In (101) (I4/mmm)/BeAl2O4 (100) (Pnma), lattice match 3 by r2SCAN+rVV10 => shortest distance across the interface 2.34 Å, interfacial dipole 0.553 eV
InPd2Y6 [Immm, No. 71] by r2SCAN => cell volume per atom 27.1 A^3/atom
Pt2AsTe [P-6m2, No. 187] by r2SCAN => imaginary part of the dielectric constant due to interband transitions at 0.5 eV 118, imaginary part of the dielectric constant due to interband transitions at 0.75 eV 53, imaginary part of the dielectric constant due to interband transitions at 1 eV 38, imaginary part of the dielectric constant due to interband transitions at 1.25 eV 31, imaginary part of the dielectric constant due to interband transitions at 1.5 eV 19, imaginary part of the dielectric constant due to interband transitions at 2 eV 17
Bi5Y3O12 [I-43m, No. 217], for T = 300 K by r2SCAN => median phonon MFP for thermal transport 27 nm, κ-weighted median phonon speed 2.1 km s⁻¹, median relaxation time of heat-carrying phonons 9.2 ps
NpO5I [Pna21, No. 33] by r2SCAN => Np spin moment magnitude (with SOC) 1.47 μ_B, spin contribution to the total magnetic moment with SOC 1.88 μB per formula unit
AlMnFe2 [I4mm, No. 107], V_Al^0, Al-rich regime by r2SCAN => E_f (unrelaxed) 2.71 eV, variation of the total magnetic moment 0.1 μ_B
AuAgHf [I4mm, No. 107] by r2SCAN => CIELAB lightness L* 76, CIELAB a* -3, CIELAB yellow-blue coordinate b* 0.00, chroma C* 3
ordered Mg1.5Zn0.5PbS2Se [P1, No. 1], ε_biax = +1.5% in the (001) plane by r2SCAN => cell volume per atom 26.7 A^3/atom